Simulation summary

DFT-r2SCAN gives In2Hf2Nb2N3 (No. 166) a cell volume V (hexagonal axes, 27 atoms) of 401.8 Å³.

DFT-HSE06 gives NiInSn (No. 216) a unit cell volume (12 atoms) of 232.7 Å³ and a volume per atom of 19.39 Å³.

DFT-r2SCAN predicts that Sc4CoCu3 (No. 123) has a unit cell volume of 133.0 Å³ and a number of formula units Z of 1.

DFT-PBEsol predicts that Cd4HgO5 (No. 12) has a unit cell volume of 265.7 Å³ and a number of formula units Z of 2.

PET-OMat-S (machine-learned potential) gives Zr6IrCu5 (No. 65) a volume of the unit cell of 421.0 Å³ and a number of formula units Z of 2.

DFT-PBEsol gives Sc3GaO (No. 221) a conventional cell volume of 79.59 Å³ and a number of atoms in the cell of 5.

DFT-r2SCAN predicts that zincblende CrAs has a unit cell volume of 179.6 Å³ and a number of formula units Z of 4.

MACE-MPA-0 (machine-learned potential) gives Sr2ZrSnO6 (No. 87) a unit cell volume of 280.7 Å³ and a number of formula units Z of 2.

SevenNet-l3i5 (machine-learned potential) gives BaY2N2 (I4/mmm) a unit-cell volume (Z = 2) of 222.9 Å³.

DFT-PBEsol gives ScPo (No. 194) a unit cell volume of 107.9 Å³, a number of atoms in the cell of 4 and a volume per atom of 26.98 Å³.

DFT-r2SCAN gives YScO3 (R3c) a volume of the unit cell (hexagonal axes, Z = 6) of 384.9 Å³.

DFT-HSE06 gives Mg2Sc2Cu (I4/mmm) a cell volume V of 209.4 Å³ and a number of atoms in the cell of 10.

PET-MAD-S 1.6 (machine-learned potential) gives TiNbCSi (Pmm2) a volume of the conventional unit cell of 111.4 Å³ and a number of atoms in the cell of 8.

PET-OMat-S (machine-learned potential) gives Sc5Co4Pd (No. 123) a volume of the conventional unit cell of 158.2 Å³ and a number of formula units Z of 1.

PBE+rVV10L predicts that rock-salt ScN (Fm-3m) has a unit cell volume of 91.50 Å³ and a number of atoms in the cell of 8.

DFT-r2SCAN predicts that LaCo2SbAs (No. 42) has a unit-cell volume (20 atoms) of 376.3 Å³.

DFT-PBEsol predicts that Ti4Co3Pd (No. 12) has a cell volume of 214.0 Å³ and a number of atoms in the cell of 16.

HSE06+D3 gives Cu2BeSiTe4 (No. 82) a volume of the conventional unit cell (16 atoms) of 382.1 Å³ and a volume per atom of 23.88 Å³.

DFT-PBEsol predicts that NiCo3 (No. 123) has a cell volume V (8 atoms) of 84.57 Å³.

r2SCAN+rVV10 gives Bi2Te3 (No. 164) a unit cell volume (5 atoms) of 178.3 Å³.

MACE-MPA-0 (machine-learned potential) gives ilmenite-type ZnGeO3 a unit cell volume (hexagonal axes, 30 atoms) of 310.0 Å³.

DFT-r2SCAN gives BaAgSeF (No. 129) a unit cell volume (8 atoms) of 179.5 Å³ and a volume per atom of 22.43 Å³.

DFT-PBEsol gives 3R-CuGaO2 a unit cell volume (hexagonal axes, Z = 3) of 131.3 Å³ and a volume per atom of 10.94 Å³.

revTPSS predicts that Ba2BiTaO6 (R-3) has a volume of the unit cell (hexagonal axes) of 478.1 Å³ and a number of atoms in the cell of 30.

DFT-r2SCAN gives Li2In2GeSe6 (Cc) a cell volume V of 1166 Å³ and a number of formula units Z of 4.

DFT-r2SCAN predicts that GaAl2As2Bi (No. 8) has a unit-cell volume of 307.3 Å³ and a number of atoms in the cell of 12.

DFT-PBEsol predicts that GaInN2 (No. 156) has a unit cell volume of 107.4 Å³ and a number of formula units Z of 2.

r2SCAN+rVV10 predicts that C14H6S4 (No. 15) has a volume of the unit cell (Z = 4) of 1162 Å³ and a volume per atom of 12.10 Å³.

DFT-PBE gives LaPtAl (No. 62) a unit-cell volume (Z = 4) of 263.6 Å³.

SevenNet-0 (machine-learned potential) predicts that ScPb2BiO6 (No. 44) has a cell volume V (Z = 2) of 301.4 Å³ and a volume per atom of 15.07 Å³.

DFT-r2SCAN gives NaAuF2 (No. 194) a unit-cell volume (8 atoms) of 104.1 Å³.

vdW-DF3-opt2 predicts that CdI2-type SiS2 has a unit cell volume (Z = 1) of 54.43 Å³ and a volume per atom of 18.14 Å³.